DFT results

CdHfO3 (space group R3c, #161); vdW-DF2; unit cell volume (hexagonal axes, Z = 6) 412.9 Å³
Co4Zn3Sn (space group I4/mmm, #139); r2SCAN meta-GGA; unit cell volume (16 atoms) 195.0 Å³